Simulation summary

compound  theory  interfacial work of separation [J m⁻²]  shortest nearest-neighbor distance across the interface [Å]  interface dipole [eV]
MgPdF<sub>6</sub>(01-12)/Gd<sub>2</sub>Ti<sub>2</sub>O<sub>7</sub>(100) junction  r2SCAN+rVV10  1.04  1.94  1.13